Within r²SCAN, orthorhombic F₆GaRbZr (space group Cmcm) is found to have a volume of the unit cell of 614.9 Å³, a number of atoms in the cell of 36 and a volume per atom of 17.08 Å³. Within MS-B86bl, tetragonal HfMgSb (space group P4/nmm) is found to have a volume of the unit cell of 136.5 Å³ and a number of atoms in the cell of 6.